Simulation summary

MnF2·H2O in Amm2
functional: r²SCAN+U+rVV10
conventional cell volume (12 atoms): 120.5 Å³
volume per atom: 10.04 Å³